Simulation summary

| Compound | Space group | Method | Result |
|---|---|---|---|
| BaCl2 | P-62m | PET-OMAD-S+D3(BJ) (machine-learned potential) | volume of the unit cell 244.7 Å³; number of formula units Z 3 |
| hexagonal CoCu | #187 | MACE-MPA-0 (machine-learned potential) | volume of the unit cell 22.88 Å³; number of atoms in the cell 2 |
| LaOs4Sb12 | Im-3 | vdW-DF2 | volume of the unit cell (34 atoms) 928.9 Å³; volume per atom 27.32 Å³ |
| orthorhombic Zn3Hg2S4Te | #44 | PET-OMat-S (machine-learned potential) | volume of the unit cell (20 atoms) 488.8 Å³; volume per atom 24.44 Å³ |
| trigonal Mg3S2Se | #156 | MACE-MPA-0+D3(BJ) (machine-learned potential) | volume of the unit cell (6 atoms) 142.3 Å³; volume per atom 23.71 Å³ |
| orthorhombic SrAg2Sn2Cl8 | #34 | r2SCAN+rVV10 | volume of the unit cell 709.0 Å³; number of formula units Z 2 |
| tolovkite (IrSbS) | - | r2SCAN | volume of the unit cell (Z = 4) 223.9 Å³; volume per atom 18.66 Å³ |
| rhombohedral BaSrSeTe | #160 | SCAN+rVV10 | volume of the unit cell (hexagonal axes) 439.6 Å³; number of formula units Z 3 |
| NaSnCl3 | R3c | r2SCAN | volume of the unit cell (hexagonal axes, Z = 6) 906.0 Å³; volume per atom 30.20 Å³ |
| hexagonal Cd3B2Ge3C2 | #187 | SevenNet-l3i5 (machine-learned potential) | volume of the unit cell 155.0 Å³; number of formula units Z 1 |
| TiNb4 | C2/m | PBEsol | volume of the unit cell (Z = 2) 172.9 Å³ |
| orthorhombic TaNbO4 | #47 | r2SCAN | volume of the unit cell 141.4 Å³; number of formula units Z 2 |
| tetragonal MgAu2Sn2 | #115 | r2SCAN | volume of the unit cell (5 atoms) 127.5 Å³ |
| Na6SiSe | P-6m2 | MACE-MPA-0 (machine-learned potential) | volume of the unit cell 212.6 Å³; number of atoms in the cell 8 |
| rhombohedral Ca2Cu3Sb | #166 | r2SCAN+D3(BJ) | volume of the unit cell (hexagonal axes) 336.1 Å³; number of formula units Z 3 |
| orthorhombic Pa2MoOs3Al8 | #63 | r2SCAN | volume of the unit cell 939.1 Å³; number of formula units Z 4 |
| cubic neodymium monoantimonide (NdSb) | #225 | r2SCAN | volume of the unit cell (8 atoms) 262.2 Å³; volume per atom 32.78 Å³ |
| In2Sb2S3Te3 | Pm | r2SCAN+D3(BJ) | volume of the unit cell 274.9 Å³; number of atoms in the cell 10 |
| orthorhombic CaNi5P2 | #71 | r2SCAN | volume of the unit cell 205.3 Å³; number of formula units Z 2; volume per atom 12.83 Å³ |
| cubic Cu3S2 | #206 | r2SCAN | volume of the unit cell 1250 Å³; number of formula units Z 16 |
| In2PAs | R3m | PBE+D3 | volume of the unit cell (hexagonal axes, 12 atoms) 330.5 Å³; volume per atom 27.54 Å³ |
| orthorhombic Ca2PbSnTeSe3 | #47 | r2SCAN | volume of the unit cell 232.0 Å³; number of atoms in the cell 8 |
| tetragonal Zr5TiSn2 | #139 | LAK | volume of the unit cell 363.1 Å³; number of atoms in the cell 16 |
| zinc blende indium monobismuthide | - | r2SCAN | volume of the unit cell 308.7 Å³; number of atoms in the cell 8; volume per atom 38.58 Å³ |
| monoclinic Sc4As2S3 | #5 | r2SCAN+rVV10 | volume of the unit cell (Z = 16) 3012 Å³ |
| RbMg4Bi3 | P4/mmm | r2SCAN | volume of the unit cell (8 atoms) 262.8 Å³ |
| cubic niobium-three-tin (Nb3Sn) | #221 | PET-OMat-S (machine-learned potential) | volume of the unit cell (4 atoms) 76.15 Å³ |
| monoclinic Sr2GeSi2 | #12 | r2SCAN | volume of the unit cell (20 atoms) 518.2 Å³ |
| Ni10Al2SeS3 | Amm2 | rev-vdW-DF2 | volume of the unit cell 441.3 Å³; number of formula units Z 2; volume per atom 13.79 Å³ |
| orthorhombic NaMg4Ti | #51 | r2SCAN+rVV10 | volume of the unit cell (Z = 2) 269.2 Å³ |
| NiGeSe | P213 | r2SCAN | volume of the unit cell 195.4 Å³; number of atoms in the cell 12; volume per atom 16.28 Å³ |
| orthorhombic Cs2Li3InO4 | #68 | r2SCAN | volume of the unit cell 643.6 Å³; number of formula units Z 4; volume per atom 16.09 Å³ |